Computed values

Compound  Symmetry  Functional  Result
ilmenite-type MgSnO3  R-3  the Bethe-Salpeter equation (on r2SCAN's bands)  Bethe-Salpeter binding energy E_b of the first singlet exciton 0.337 eV; first bright exciton energy above S_1 0.000 meV; energy difference ΔE between the first non-dark singlet state and the lowest singlet state 0.000 meV
BeSnF4  Pbcn  the Bethe-Salpeter equation (on r2SCAN's bands)  Bethe-Salpeter binding energy E_b of the first singlet exciton 1.028 eV; first bright exciton energy above S_1 453 meV; energy difference ΔE between the first non-dark singlet state and the lowest singlet state 453 meV; total oscillator strength of the lowest bright exciton 1.58 per nm³; first bright exciton's oscillator strength in its most strongly absorbed polarisation 4.7 per nm³; singlet–triplet energy gap ΔE_ST 1191.4 meV
Li4ZnO3  Imm2  the Bethe-Salpeter equation (on r2SCAN's bands)  Bethe-Salpeter binding energy E_b of the first singlet exciton 0.814 eV; first bright exciton energy above S_1 0.000 meV; total oscillator strength of the lowest bright exciton 1.58 per nm³; first bright exciton's oscillator strength in its most strongly absorbed polarisation 4.7 per nm³; singlet–triplet energy gap ΔE_ST 184.2 meV
RbHgCrO4  C2/m  the Bethe-Salpeter equation (on r2SCAN's bands)  Bethe-Salpeter binding energy E_b of the first singlet exciton 1.576 eV; first bright exciton energy above S_1 564 meV; energy difference ΔE between the first non-dark singlet state and the lowest singlet state 91 meV; total oscillator strength of the lowest bright exciton 0.16 per nm³; first bright exciton's oscillator strength in its most strongly absorbed polarisation 0.5 per nm³; singlet–triplet energy gap ΔE_ST 374.5 meV
SrZnBr4  I4_1/a  the Bethe-Salpeter equation (on r2SCAN's bands)  Bethe-Salpeter binding energy E_b of the first singlet exciton 0.538 eV
Rb2ScInF6  Fm-3m  the Bethe-Salpeter equation (on r2SCAN's bands)  Bethe-Salpeter binding energy E_b of the first singlet exciton 1.143 eV; first bright exciton energy above S_1 0.000 meV; total oscillator strength of the lowest bright exciton 5.94 per nm³; singlet–triplet energy gap ΔE_ST 1285.8 meV
CrVO4-type AlPO4  -  the Bethe-Salpeter equation (on r2SCAN's bands)  Bethe-Salpeter binding energy E_b of the first singlet exciton 0.693 eV; first bright exciton energy above S_1 0.000 meV; total oscillator strength of the lowest bright exciton 0.23 per nm³; first bright exciton's oscillator strength in its most strongly absorbed polarisation 0.7 per nm³; singlet–triplet energy gap ΔE_ST 146.8 meV
As2SO6  C2  the Bethe-Salpeter equation (on r2SCAN's bands)  Bethe-Salpeter binding energy E_b of the first singlet exciton 1.025 eV; first bright exciton energy above S_1 0.000 meV; energy difference ΔE between the first non-dark singlet state and the lowest singlet state 0.000 meV; total oscillator strength of the lowest bright exciton 2.67 per nm³; first bright exciton's oscillator strength in its most strongly absorbed polarisation 8.0 per nm³; singlet–triplet energy gap ΔE_ST 814.5 meV
K2MgH4  I4/mmm  the Bethe-Salpeter equation (on r2SCAN's bands)  Bethe-Salpeter binding energy E_b of the first singlet exciton 0.851 eV; first bright exciton energy above S_1 111 meV; energy difference ΔE between the first non-dark singlet state and the lowest singlet state 111 meV; total oscillator strength of the lowest bright exciton 5.77 per nm³; first bright exciton's oscillator strength in its most strongly absorbed polarisation 17.3 per nm³; singlet–triplet energy gap ΔE_ST 376.0 meV
Ba3Cu2S2F4  I4/mmm  the Bethe-Salpeter equation (on r2SCAN's bands)  Bethe-Salpeter binding energy E_b of the first singlet exciton 0.401 eV; singlet–triplet energy gap ΔE_ST 38.7 meV
CuGaCl4  P-42c  the Bethe-Salpeter equation (on r2SCAN's bands)  Bethe-Salpeter binding energy E_b of the first singlet exciton 0.755 eV; first bright exciton energy above S_1 0.000 meV; total oscillator strength of the lowest bright exciton 0.31 per nm³; singlet–triplet energy gap ΔE_ST 101.4 meV
fersmite (CaNb2O6)  -  the Bethe-Salpeter equation (on r2SCAN's bands)  Bethe-Salpeter binding energy E_b of the first singlet exciton 1.173 eV; energy difference ΔE between the first non-dark singlet state and the lowest singlet state 0.000 meV; singlet–triplet energy gap ΔE_ST 129.6 meV
RbGeS2  C2/m  the Bethe-Salpeter equation (on r2SCAN's bands)  Bethe-Salpeter binding energy E_b of the first singlet exciton 0.835 eV; first bright exciton energy above S_1 0.000 meV; energy difference ΔE between the first non-dark singlet state and the lowest singlet state 0.000 meV; total oscillator strength of the lowest bright exciton 0.68 per nm³; first bright exciton's oscillator strength in its most strongly absorbed polarisation 2.0 per nm³; singlet–triplet energy gap ΔE_ST 207.7 meV
soda niter (NaNO3)  -  the Bethe-Salpeter equation (on r2SCAN's bands)  Bethe-Salpeter binding energy E_b of the first singlet exciton 4.570 eV; first bright exciton energy above S_1 3122 meV; singlet–triplet energy gap ΔE_ST 429.9 meV
RbInSn2F6  Fm-3m  the Bethe-Salpeter equation (on r2SCAN's bands)  Bethe-Salpeter binding energy E_b of the first singlet exciton 0.270 eV; singlet–triplet energy gap ΔE_ST 131.3 meV
SnSO4  P21/m  the Bethe-Salpeter equation (on r2SCAN's bands)  Bethe-Salpeter binding energy E_b of the first singlet exciton 0.668 eV; first bright exciton energy above S_1 0.000 meV; energy difference ΔE between the first non-dark singlet state and the lowest singlet state 0.000 meV; total oscillator strength of the lowest bright exciton 5.20 per nm³; first bright exciton's oscillator strength in its most strongly absorbed polarisation 15.6 per nm³; singlet–triplet energy gap ΔE_ST 1054.1 meV
Ba2NCl  R-3m  the Bethe-Salpeter equation (on r2SCAN's bands)  Bethe-Salpeter binding energy E_b of the first singlet exciton 0.354 eV; first bright exciton energy above S_1 268 meV; energy difference ΔE between the first non-dark singlet state and the lowest singlet state 0.000 meV; singlet–triplet energy gap ΔE_ST 59.1 meV
Al2CF2  I-4m2  the Bethe-Salpeter equation (on r2SCAN's bands)  Bethe-Salpeter binding energy E_b of the first singlet exciton 0.471 eV; first bright exciton energy above S_1 0.000 meV; total oscillator strength of the lowest bright exciton 0.15 per nm³; singlet–triplet energy gap ΔE_ST 37.7 meV
NaCl-type BaS  -  the Bethe-Salpeter equation (on r2SCAN's bands)  Bethe-Salpeter binding energy E_b of the first singlet exciton 0.285 eV; first bright exciton energy above S_1 20 meV; total oscillator strength of the lowest bright exciton 1.86 per nm³; singlet–triplet energy gap ΔE_ST 41.6 meV
SrPb2Cl6  P31m  the Bethe-Salpeter equation (on r2SCAN's bands)  Bethe-Salpeter binding energy E_b of the first singlet exciton 0.336 eV; first bright exciton energy above S_1 157 meV; singlet–triplet energy gap ΔE_ST 103.1 meV
Cs3SbO4  I-43m  the Bethe-Salpeter equation (on r2SCAN's bands)  Bethe-Salpeter binding energy E_b of the first singlet exciton 1.444 eV; first bright exciton energy above S_1 316 meV; total oscillator strength of the lowest bright exciton 3.59 per nm³; singlet–triplet energy gap ΔE_ST 387.0 meV
KNa3H4  R-3m  the Bethe-Salpeter equation (on r2SCAN's bands)  Bethe-Salpeter binding energy E_b of the first singlet exciton 1.034 eV; first bright exciton energy above S_1 0.000 meV; total oscillator strength of the lowest bright exciton 4.23 per nm³; first bright exciton's oscillator strength in its most strongly absorbed polarisation 6.3 per nm³; singlet–triplet energy gap ΔE_ST 326.8 meV
Sr2CaCl6  P-62m  the Bethe-Salpeter equation (on r2SCAN's bands)  Bethe-Salpeter binding energy E_b of the first singlet exciton 0.624 eV; first bright exciton energy above S_1 0.000 meV; total oscillator strength of the lowest bright exciton 0.30 per nm³; first bright exciton's oscillator strength in its most strongly absorbed polarisation 0.5 per nm³
Si2ON2  Cmc2_1  the Bethe-Salpeter equation (on r2SCAN's bands)  Bethe-Salpeter binding energy E_b of the first singlet exciton 0.564 eV; singlet–triplet energy gap ΔE_ST 122.1 meV